DFT results

* CsYb3Se4 (space group P63/mmc): r²SCAN+rVV10 formation energy -2.13 eV/atom
* CaRuPb2O6 (space group R-3, #148), +4.5% uniaxial strain parallel to [1-100]: mBEEF density of states within about 0.2 eV of the Fermi level 0.214 states/eV per atom, spin polarisation near the Fermi level 96.80 %, largest spin moment on one atom 1.537 μB
* BaLa2Ag2In2 (space group R-3m, #166): r2SCAN states at the Fermi level 0.68 per eV per atom
* Ba3FeTaNbO9 (space group P3m1, #156): SevenNet-l3i5 (machine-learned potential) volume 14.4 Å³/atom